Q: What does r²SCAN give for Sc₄IrPt₂ in R3̄m (remark: metallic, and in good metals electrons carry most of the heat)?
A: The bulk/shear modulus ratio is 2.19, the longitudinal acoustic velocity is 4.64 km/s, the transverse sound velocity is 2.47 km/s, the Debye sound velocity v_D is 2.76 km/s, the characteristic Debye temperature Θ is 307 K and the κ_L,min is 0.74 W/(m K).

Q: What does r2SCAN+U give for NiMn₃(PO₄)₄ in Pm (remark: metallic, and in good metals electrons carry most of the heat)?
A: The bulk/shear modulus ratio is 1.17, the longitudinal acoustic velocity is 6.13 km/s, the transverse sound velocity is 3.87 km/s, the Debye sound velocity v_D is 4.26 km/s, the characteristic Debye temperature Θ is 569 K and the κ_L,min is 1.6 W/(m K).

Q: What does r2SCAN+rVV10 give for C₁₈H₁₂CoN₂S₂ in P2₁/c?
A: The bulk/shear modulus ratio is 2.46, the longitudinal acoustic velocity is 3.72 km/s, the transverse sound velocity is 1.91 km/s, the Debye sound velocity v_D is 2.14 km/s, the characteristic Debye temperature Θ is 298 K and the κ_L,min is 0.92 W/(m K).

Task: estimate the r²SCAN result for BaAuSn2Ge in I4mm (remark: metallic, and in good metals electrons carry most of the heat).
Answer: bulk/shear modulus ratio 1.98, longitudinal acoustic velocity 3.52 km/s, transverse sound velocity 1.94 km/s, Debye sound velocity v_D 2.16 km/s, characteristic Debye temperature Θ 216 K and κ_L,min 0.46 W/(m K)

Task: estimate the r²SCAN result for Ba₅Ga₃Al₂Sn in P6̄m2 (remark: metallic, and in good metals electrons carry most of the heat).
Answer: bulk/shear modulus ratio 1.48, longitudinal acoustic velocity 3.40 km/s, transverse sound velocity 2.03 km/s, Debye sound velocity v_D 2.25 km/s, characteristic Debye temperature Θ 209 K and κ_L,min 0.41 W/(m K)

Q: What does r²SCAN give for CaMgAg6 in Pmm2 (remark: metallic, and in good metals electrons carry most of the heat)?
A: The bulk/shear modulus ratio is 3.06, the longitudinal acoustic velocity is 3.60 km/s, the transverse sound velocity is 1.72 km/s, the Debye sound velocity v_D is 1.93 km/s, the characteristic Debye temperature Θ is 216 K and the κ_L,min is 0.55 W/(m K).

Q: What does r2SCAN+rVV10 give for Bi₂GeSe₄ in R3̄m?
A: The bulk/shear modulus ratio is 1.58, the longitudinal acoustic velocity is 3.16 km/s, the transverse sound velocity is 1.85 km/s, the Debye sound velocity v_D is 2.05 km/s, the characteristic Debye temperature Θ is 203 K and the κ_L,min is 0.42 W/(m K).

Q: What does r²SCAN give for CaMg₅ in P6/mmm (remark: metallic, and in good metals electrons carry most of the heat)?
A: The bulk/shear modulus ratio is 1.38, the longitudinal acoustic velocity is 6.23 km/s, the transverse sound velocity is 3.79 km/s, the Debye sound velocity v_D is 4.19 km/s, the characteristic Debye temperature Θ is 418 K and the κ_L,min is 0.86 W/(m K).